Computed values

r2SCAN predicts that Pd$_7$P$_2$Te (#139) has an E above hull of 67 meV atom⁻¹, a crystal binding energy relative to isolated atoms of 4.19 eV per atom, an electronic DOS g(E$_F$) of 0.53 per eV per atom, a bare electronic specific heat coefficient γ of 12.5 mJ/(mol K²), a ρ of 9.74 g/cc and a formation energy per atom including spin-orbit coupling of -0.408 eV per atom.
r2SCAN predicts that Mg$_2$Cu$_2$Au$_3$ (#65) has an E above hull of 89 meV atom⁻¹, a crystal binding energy relative to isolated atoms of 3.36 eV per atom, an electronic DOS g(E$_F$) of 0.29 per eV per atom, a bare electronic specific heat coefficient γ of 4.76 mJ/(mol K²), a ρ of 11.41 g/cc and a formation energy per atom including spin-orbit coupling of -0.302 eV per atom.
r2SCAN predicts that BaPdZrS$_3$ (#11) has an E above hull of 36 meV atom⁻¹, a crystal binding energy relative to isolated atoms of 5.20 eV per atom, an electronic DOS g(E$_F$) of 0.04 per eV per atom, a bare electronic specific heat coefficient γ of 0.54 mJ/(mol K²) and a ρ of 5.33 g/cc.
r2SCAN predicts that Ba$_2$Ga$_2$Ge (#12) has an E above hull of 77 meV atom⁻¹, a crystal binding energy relative to isolated atoms of 3.30 eV per atom, an electronic DOS g(E$_F$) of 0.43 per eV per atom, a bare electronic specific heat coefficient γ of 5.05 mJ/(mol K²) and a ρ of 5.22 g/cc.
r2SCAN predicts that ScHf$_5$N$_3$ (#12) has an E above hull of 75 meV atom⁻¹, a crystal binding energy relative to isolated atoms of 6.93 eV per atom, an electronic DOS g(E$_F$) of 0.37 per eV per atom, a bare electronic specific heat coefficient γ of 7.83 mJ/(mol K²), a ρ of 11.76 g/cc and a formation energy per atom including spin-orbit coupling of -1.347 eV per atom.
r2SCAN gives TaWGe (#189) an E above hull of 66 meV atom⁻¹, a crystal binding energy relative to isolated atoms of 6.76 eV per atom, an electronic DOS g(E$_F$) of 0.28 per eV per atom, a bare electronic specific heat coefficient γ of 2.01 mJ/(mol K²), a ρ of 15.2 g/cc and a formation energy per atom including spin-orbit coupling of -0.154 eV per atom.
r2SCAN predicts that CaAl$_2$Ge$_2$ (#164) has an E above hull of 0.0 meV atom⁻¹, a crystal binding energy relative to isolated atoms of 3.89 eV per atom, an electronic DOS g(E$_F$) of 0.05 per eV per atom, a bare electronic specific heat coefficient γ of 0.65 mJ/(mol K²) and a ρ of 3.69 g/cc.
r2SCAN gives Dy$_2$Fe$_2$Si$_2$C (#12) an E above hull of 0.0 meV atom⁻¹, an electronic DOS g(E$_F$) of 0.34 per eV per atom, a bare electronic specific heat coefficient γ of 5.53 mJ/(mol K²), a ρ of 7.70 g/cc and a μ$_{net}$ without 4f moments of 0.00 μB per formula unit.
r2SCAN gives HfNi4Al3 (P4/mmm) an E above hull of 61 meV atom⁻¹, a crystal binding energy relative to isolated atoms of 5.07 eV per atom, an electronic DOS g(E$_F$) of 0.47 per eV per atom, a bare electronic specific heat coefficient γ of 8.88 mJ/(mol K²), a ρ of 7.98 g/cc and a formation energy per atom including spin-orbit coupling of -0.605 eV per atom.
r2SCAN predicts that Ti$_4$Sb$_2$P (#55) has an E above hull of 99 meV atom⁻¹, a crystal binding energy relative to isolated atoms of 4.64 eV per atom, an electronic DOS g(E$_F$) of 0.80 per eV per atom, a bare electronic specific heat coefficient γ of 13.23 mJ/(mol K²), a ρ of 5.80 g/cc and a formation energy per atom including spin-orbit coupling of -0.756 eV per atom.
r²SCAN+rVV10 gives Sr$_2$GaBi$_4$ (#139) an E above hull of 103 meV atom⁻¹, a crystal binding energy relative to isolated atoms of 2.97 eV per atom, an electronic DOS g(E$_F$) of 0.35 per eV per atom, a bare electronic specific heat coefficient γ of 5.81 mJ/(mol K²), a ρ of 7.81 g/cc and a formation energy per atom including spin-orbit coupling of -0.540 eV per atom.
r2SCAN gives CrRu4Al3 (I4/mmm) an E above hull of 9 meV atom⁻¹, a crystal binding energy relative to isolated atoms of 5.47 eV per atom, an electronic DOS g(E$_F$) of 0.45 per eV per atom, a bare electronic specific heat coefficient γ of 8.56 mJ/(mol K²) and a ρ of 8.52 g/cc.
r2SCAN gives Ba$_2$BiCuO$_6$ (#139) an E above hull of 44 meV atom⁻¹, a crystal binding energy relative to isolated atoms of 4.50 eV per atom, an electronic DOS g(E$_F$) of 0.06 per eV per atom, a bare electronic specific heat coefficient γ of 1.3 mJ/(mol K²), a ρ of 7.52 g/cc and a formation energy per atom including spin-orbit coupling of -1.728 eV per atom.
r2SCAN predicts that Cu$_3$Ag (#12) has an E above hull of 109 meV atom⁻¹, a crystal binding energy relative to isolated atoms of 3.53 eV per atom, an electronic DOS g(E$_F$) of 0.28 per eV per atom, a bare electronic specific heat coefficient γ of 2.68 mJ/(mol K²) and a ρ of 9.54 g/cc.
r2SCAN gives Y$_2$CuAg (#123) an E above hull of 29 meV atom⁻¹, a crystal binding energy relative to isolated atoms of 4.00 eV per atom, an electronic DOS g(E$_F$) of 0.56 per eV per atom, a bare electronic specific heat coefficient γ of 5.24 mJ/(mol K²) and a ρ of 6.47 g/cc.
r2SCAN gives YRhGe (Pnma) an E above hull of 0.0 meV atom⁻¹, a crystal binding energy relative to isolated atoms of 5.53 eV per atom, an electronic DOS g(E$_F$) of 0.40 per eV per atom, a bare electronic specific heat coefficient γ of 2.82 mJ/(mol K²) and a ρ of 7.83 g/cc.
r2SCAN gives La$_2$IrSn$_2$ (#12) an E above hull of 19 meV atom⁻¹, a crystal binding energy relative to isolated atoms of 5.18 eV per atom, an electronic DOS g(E$_F$) of 0.70 per eV per atom, a bare electronic specific heat coefficient γ of 8.30 mJ/(mol K²), a ρ of 8.61 g/cc and a formation energy per atom including spin-orbit coupling of -0.880 eV per atom.
r2SCAN predicts that Ca$_3$ZnAl$_3$Sn$_2$ (#189) has an E above hull of 50 meV atom⁻¹, a crystal binding energy relative to isolated atoms of 3.24 eV per atom, an electronic DOS g(E$_F$) of 0.35 per eV per atom, a bare electronic specific heat coefficient γ of 7.29 mJ/(mol K²), a ρ of 4.00 g/cc and a formation energy per atom including spin-orbit coupling of -0.458 eV per atom.
r2SCAN predicts that Y$_4$P$_3$S (#139) has an E above hull of 0.0 meV atom⁻¹, a crystal binding energy relative to isolated atoms of 5.74 eV per atom, an electronic DOS g(E$_F$) of 0.20 per eV per atom, a bare electronic specific heat coefficient γ of 3.76 mJ/(mol K²) and a ρ of 4.45 g/cc.
r2SCAN gives ScZr$_2$Al (#63) an E above hull of 40 meV atom⁻¹, a crystal binding energy relative to isolated atoms of 5.01 eV per atom, an electronic DOS g(E$_F$) of 1.04 per eV per atom, a bare electronic specific heat coefficient γ of 9.80 mJ/(mol K²) and a ρ of 5.00 g/cc.
r2SCAN gives Sr2CaAu6 (P6/mmm) an E above hull of 19 meV atom⁻¹, a crystal binding energy relative to isolated atoms of 3.68 eV per atom, an electronic DOS g(E$_F$) of 0.31 per eV per atom, a bare electronic specific heat coefficient γ of 6.57 mJ/(mol K²), a ρ of 10.51 g/cc and a formation energy per atom including spin-orbit coupling of -0.755 eV per atom.
r²SCAN+rVV10 gives TiNbSe (#129) an E above hull of 19 meV atom⁻¹, a crystal binding energy relative to isolated atoms of 5.66 eV per atom, an electronic DOS g(E$_F$) of 0.54 per eV per atom, a bare electronic specific heat coefficient γ of 3.81 mJ/(mol K²) and a ρ of 6.55 g/cc.
r2SCAN gives Nb$_2$MoB$_2$ (#127) an E above hull of 0.0 meV atom⁻¹, a crystal binding energy relative to isolated atoms of 6.89 eV per atom, an electronic DOS g(E$_F$) of 0.26 per eV per atom, a bare electronic specific heat coefficient γ of 3.10 mJ/(mol K²) and a ρ of 8.25 g/cc.
r2SCAN gives PaPuS$_4$ (#123) an E above hull of 0.0 meV atom⁻¹, a crystal binding energy relative to isolated atoms of 5.55 eV per atom, an electronic DOS g(E$_F$) of 0.13 per eV per atom, a bare electronic specific heat coefficient γ of 1.86 mJ/(mol K²), a ρ of 7.25 g/cc and a formation energy per atom including spin-orbit coupling of -1.974 eV per atom.